Computed values

r²SCAN run on cesium barium copper fluoride CsBaCuF₆ in C2/m finished: EFG V_zz (Cs) = -10.4 ×10²¹ V/m², Cs quadrupolar asymmetry parameter η_Q = 0.12, size of the Cs NMR quadrupolar coupling C_Q = 0.866 MHz, highest ν_NQR(Cs) = 0.185 MHz, EFG V_zz (Ba) = -15.3 ×10²¹ V/m², Ba quadrupolar asymmetry parameter η_Q = 0.43
PBE0 run on HfZrO4 in Pc, La on Zr's site next to Sr on Hf's site, an ordered alloy (remark: the host may rearrange around La_Zr–Sr_Hf(+1); the host may rearrange around Sr_Hf(+1)) finished: pairing energy for La_Zr× + Sr_Hf• -> (La_Zr–Sr_Hf)• (energy cost of separating the pair) = 0.30 eV
Boltzmann equation in r²SCAN+rVV10 run on CuMg2InS4 in I-42m finished: Wigner coherence term as a fraction of the total lattice thermal conductivity at 300 K (r2SCAN, Boltzmann transport) = 1.90 %, max-to-min anisotropy ratio of the phonon thermal conductivity at 300 K from r²SCAN BTE calculations = 1.33, lattice contribution to the thermal conductivity along the least conducting axis at 300 K, calculated by solving the BTE with the r²SCAN functional = 7.04 W/(m K), r2SCAN+vdW average phonon linewidth-to-frequency ratio at 300 K = 2.2 %, orientation-averaged phonon thermal conductivity at 300 K from r²SCAN Boltzmann transport calculations = 8.58 W/(m K)
HSE run on K2Ho2US6 in C2/m (remark: 4f levels left out) finished: calculated band gap E_g = 2.83 eV